Calculated properties

| formula | symmetry | method | volume of the unit cell [Å³] | number of atoms in the cell |
|---|---|---|---|---|
| zirconium palladium tin antimonide (Zr5Pd6Sn6Sb3) | P2221 | DFT-PBEsol | 872.8 | 40 |